Formula & Space group & System & Method & avg. E_bind per interstitial H atom [eV] & Volumetric swelling on hydrogen uptake [%] \\
\hline
Ti5TaC5 & C2/m & element: H & r2SCAN meta-GGA & 0.74 & 0.0 \\